Compound & Case & Functional & Remark & Result \\
\hline
amorphous Zr2Al2O7 & Nb on Al's site, mean over sites & HSE06 & this method missed its lab check; a learned potential made the glass & vertical trap level above the valence band edge for q = +2 → +1 4.46 eV; vertical trap depth below the conduction band edge for q = +2 → +1 0.81 eV; vertical trap level above the valence band edge for q = +1 → +2 2.11 eV; vertical trap depth below the conduction band edge for q = +1 → +2 3.16 eV; vertical trap level above the valence band edge for q = +1 → 0 4.99 eV; vertical trap depth below the conduction band edge for q = +1 → 0 0.17 eV \\
a-Zr–Si–O (16.7 at.% Zr, 16.7 at.% Si and 66.7 at.% O) & substitutional antimony impurity at the silicon site, average over sites & HSE06 & this method missed its lab check; a learned potential made the glass & vertical trap level above the valence band edge for q = +1 → 0 5.07 eV; vertical trap depth below the conduction band edge for q = +1 → 0 0.49 eV; vertical trap level above the valence band edge for q = 0 → +1 1.07 eV; vertical trap depth below the conduction band edge for q = 0 → +1 4.50 eV; vertical trap level above the valence band edge for q = 0 → -1 4.20 eV; vertical trap depth below the conduction band edge for q = 0 → -1 1.37 eV \\
a-La–O (40 at.% La and 60 at.% O) & vacancy on the lanthanum site, average over sites & HSE06 & this method missed its lab check; a learned potential made the glass & vertical trap level above the valence band edge for q = -2 → -3 2.93 eV; vertical trap depth below the conduction band edge for q = -2 → -3 1.88 eV \\
a-Sc–O (40 at.% Sc and 60 at.% O) & interstitial carbon, average over sites & HSE06 & this method missed its lab check; a learned potential made the glass & vertical trap level above the valence band edge for q = +1 → +2 1.94 eV; vertical trap depth below the conduction band edge for q = +1 → +2 3.54 eV; vertical trap level above the valence band edge for q = +1 → 0 5.02 eV; vertical trap depth below the conduction band edge for q = +1 → 0 0.47 eV; vertical trap level above the valence band edge for q = 0 → +1 1.87 eV; vertical trap depth below the conduction band edge for q = 0 → +1 3.61 eV \\
a-Si–N–O (40 at.% Si, 40 at.% N and 20 at.% O) & silicon antisite on the oxygen site, average over sites & HSE06 & this method missed its lab check in oxides; a learned potential made the glass & vertical trap level above the valence band edge for q = 0 → +1 0.80 eV; vertical trap depth below the conduction band edge for q = 0 → +1 3.97 eV; vertical trap level above the valence band edge for q = -1 → 0 1.62 eV; vertical trap depth below the conduction band edge for q = -1 → 0 3.05 eV; vertical trap level above the valence band edge for q = -1 → -2 4.63 eV; vertical trap depth below the conduction band edge for q = -1 → -2 0.03 eV \\
amorphous In2O3 & interstitial Cl, mean over sites & HSE06 & this method missed its lab check; a learned potential made the glass; only 1 of 5 sites gave a value & vertical trap level above the valence band edge for q = -1 → 0 0.08 eV; vertical trap depth below the conduction band edge for q = -1 → 0 2.13 eV \\
a-W–O (25 at.% W and 75 at.% O) & electrons trapped by the film itself, average over sites & HSE06 & this method missed its lab check; a learned potential made the glass; only 1 of 6 sites gave a value & vertical trap level above the valence band edge for q = -1 → -2 4.26 eV; vertical trap depth below the conduction band edge for q = -1 → -2 -0.41 eV \\
amorphous SiO2 & Ge on Si's site, mean over sites & HSE06 & this method missed its lab check; a learned potential made the glass; HSE06 spreads holes too much in silica & vertical trap level above the valence band edge for q = +1 → 0 1.15 eV; vertical trap depth below the conduction band edge for q = +1 → 0 6.35 eV; vertical trap level above the valence band edge for q = -1 → 0 3.98 eV; vertical trap depth below the conduction band edge for q = -1 → 0 3.51 eV; vertical trap level above the valence band edge for q = -2 → -1 4.43 eV; vertical trap depth below the conduction band edge for q = -2 → -1 3.06 eV \\
a-Ga–O (40 at.% Ga and 60 at.% O) & substitutional iron impurity at the gallium site, average over sites & HSE06 & this method missed its lab check; a learned potential made the glass & vertical trap level above the valence band edge for q = +1 → 0 2.49 eV; vertical trap depth below the conduction band edge for q = +1 → 0 1.27 eV; vertical trap level above the valence band edge for q = -1 → 0 2.17 eV; vertical trap depth below the conduction band edge for q = -1 → 0 1.58 eV \\
a-Al–O (40 at.% Al and 60 at.% O) & interstitial silver, average over sites & HSE06 & this method missed its lab check; a learned potential made the glass; only 3 of 6 sites gave a value & vertical trap level above the valence band edge for q = +3 → +2 1.01 eV; vertical trap depth below the conduction band edge for q = +3 → +2 4.36 eV \\
amorphous ZrO2 & Au on Zr's site, mean over sites & HSE06 & this method missed its lab check; a learned potential made the glass & vertical trap level above the valence band edge for q = 0 → -1 2.42 eV; vertical trap depth below the conduction band edge for q = 0 → -1 2.79 eV; vertical trap level above the valence band edge for q = -1 → -2 4.45 eV; vertical trap depth below the conduction band edge for q = -1 → -2 0.76 eV; vertical trap level above the valence band edge for q = -2 → -1 1.47 eV; vertical trap depth below the conduction band edge for q = -2 → -1 3.73 eV \\
a-Na–Si–O (22.2 at.% Na, 22.2 at.% Si and 55.6 at.% O) & substitutional iron impurity at the silicon site, average over sites & HSE06 & this method missed its lab check; a learned potential made the glass; HSE06 spreads holes too much in silica; often inside a band & vertical trap level above the valence band edge for q = -1 → -2 6.01 eV; vertical trap depth below the conduction band edge for q = -1 → -2 -0.81 eV \\